| Formula | Space group | System | Theory | Remark | Result |
|---|---|---|---|---|---|
| CePt<sub>5</sub> | P6/mmm, #191 | - | r2SCAN | - | net magnetic moment 0.00 μB per atom |
| orthorhombic SrCuO<sub>2</sub> | - | uniaxial strain ε = -2.4% along [001] | PBEsol+DMFT | - | largest lasting moment of a d shell in the paramagnet 0.793 μB; largest instantaneous moment of a d shell 0.921 μB |
| ordered Zr<sub>0.5</sub>Ti<sub>1.5</sub>CS | P3m1, #156 | neutral missing zirconium atom, 32-atom supercell | r2SCAN | - | density of states within about 0.4 eV of the Fermi level 0.323 states/eV per atom |
| Cs2KBr3 | P-3m1 | - | r2SCAN+rVV10 | - | energy above hull 37 meV/atom; cohesive energy 3.15 eV/atom; density 3.53 g/cm³ |
| pucherite (BiVO<sub>4</sub>) | - | substitutional nitrogen impurity at the oxygen site, Wyckoff position 8d at (0.15, 0.31, 0.04), chemical potential limit that minimizes the defect formation energy | r2SCAN with HSE06 band edges | - | formation energy with Fermi level at valence band top (charge +3) -1.40 eV; formation energy with Fermi level at valence band top (charge +2) -0.01 eV; formation energy with Fermi level at valence band top (charge 0) 3.53 eV; formation energy with Fermi level at valence band top (charge -1) 4.63 eV |
| ordered MoSe<sub>0.5</sub>S<sub>1.5</sub> | P3m1, #156 | substitutional niobium impurity at the molybdenum site, 1a site, fractional coordinates 0, 0, 0, growth limit where the defect forms most readily | r2SCAN+rVV10 with HSE06 band edges | - | formation energy with Fermi level in mid gap -0.31 eV |
| InIrSe3 | R-3 | - | r2SCAN | - | volume 22.4 Å³ per atom |
| MoRuIrO<sub>6</sub> | P3m1, #156 | +1% equibiaxial strain in (0001) | HSE06 | - | density of states within about 0.2 eV of the Fermi level 0.163 states/eV per atom; spin polarisation near the Fermi level 24.85 %; largest spin moment on one atom 1.399 μB; energy relative to the unstrained cell 3.646 meV/atom; mean in-plane stress, positive in tension 5.997 GPa |
| Zr<sub>2</sub>ZnGa<sub>3</sub> | Fmmm, #69 | - | r2SCAN | - | mean Bader charge (Zr) 1.33 e; mean Bader charge (Zn) -0.50 e; mean Bader charge (Ga) -0.72 e |
| CaIn<sub>2</sub>P<sub>2</sub>(10-10)/SrTiO<sub>3</sub>(110) interface | - | - | r2SCAN+rVV10 with HSE06 band edges | - | valence offset (film less substrate) 3.51 eV; conduction offset (film less substrate) 1.31 eV |
| Ni3Ga | Fm-3m | - | PBEsol | - | formation energy -0.27 eV per atom |
| Si2GeC | P-4m2 | - | PET-OMAD-S (machine-learned potential) | doubtful: the cell and its end members may not have kept one structure | energy of mixing from SiC and SiGe in the F-43m structure 370.2 meV/atom |